Simulation summary

Al4CO4 (Cmc21) by r2SCAN meta-GGA -> elastic stiffness C11 300 GPa, elastic stiffness C12 99.0 GPa, elastic stiffness C13 101 GPa, elastic stiffness C22 180 GPa, elastic stiffness C23 87.1 GPa, elastic stiffness C33 218 GPa
GeSi5 (#44), at 4 GPa by TASK -> calculated direct band gap 1.520 eV
ScCrZn4 (F-43m) by r2SCAN meta-GGA -> N_3d(EF) of Sc in states/(eV·Sc atom) 0.47, N_3d(EF) of Cr in states/(eV·Cr atom) 0.34, N_3d(EF) of Zn in states/(eV·Zn atom) 0.006
Ba2ScSbO6 (Fm-3m), Sc on Sb's site by r2SCAN with HSE06 band edges -> number of unpaired spins in charge state +1 1, number of unpaired spins in charge state 0 0.00, number of unpaired spins in charge state -1 1, number of unpaired spins in charge state -2 0.00
Ba2SrCaAg (#123) by PET-OMat-S (machine-learned potential) -> bulk modulus 14 GPa
ordered Ga0.5Al0.5BAsP (#6) by SCAN (remark: doubtful: it includes the strain energy of another functional's geometry) -> E_mix (ref. GaAlB2P4 and GaAlB2As4, both Pm) 10.36 meV per atom
α-titanium nitride iodide(001) surface, I-terminated, with Ti beneath by r2SCAN+rVV10 -> cleavage energy 18.0 meV/Å^2, scalar surface stress ½ Tr f (positive if tensile) 0.0 N/m
La2GaSn8 (#123) by r2SCAN meta-GGA -> ħω_p 4.67 eV, Fermi-surface rms average of vF 6.63 ×10⁵ m/s, ρ0λ product 16.9 ×10⁻¹⁶ Ω m², smallest intraband plasma frequency 3.73 eV, ωp,max 5.07 eV, figure of merit ρλ along the optimal transport axis 14.9 ×10⁻¹⁶ Ω m²
trirutile nickel tantalate(100) surface, terminated by 3 O, with NiTa2 beneath by r2SCAN+U -> perpendicular relaxation of the outermost oxygen atoms away from the slab's central plane 0.07 Å
Fe2Ni3 (#43) by r2SCAN + SOC -> spin magnetisation 1.71 T [experiment: Fe0.4Ni0.6 (alloy, Fm-3m): saturation moment per atom = 1.45 μB]
BaZn3V2O8(OH)2 (#166), O-site vacancy, 18h position, fractional coordinates 0.16, 0.84, 0.56 by r2SCAN with HSE06 band edges (remark: further charges may be stable; By its imaginary polar vibration the perfect crystal would distort at 0 K, and these numbers are for the undistorted form) -> PL FWHM (300 K, hole capture, initial charge +1) 0.65 eV
Cs3Li2UCl9 (#164) by r2SCAN+U -> local magnetic moment on U 1.88 Bohr magnetons
potassium monofluorophosphate(101) surface (#62), terminated by 2 O, with K beneath by r2SCAN meta-GGA -> perpendicular relaxation of the outermost oxygen atoms away from the slab's central plane -0.09 Å
ordered PbS0.8Te0.2 (#166), ε_biax = +2% in the (11-20) plane by r2SCAN meta-GGA -> strain energy 6.663 meV per atom, avg. in-plane stress (+ = tension) 1.839 GPa
crystalline Ti3TaC4 gate electrode on amorphous HfO2, interfacial oxygen 4.5 nm⁻² by r2SCAN with HSE06 band edges (remark: a learned potential made the glass; doubtful) -> Schottky barrier height for holes 4.29 eV
Zr3Sb(100) surface (#82) by r2SCAN meta-GGA -> E_surf 1.6 J m⁻²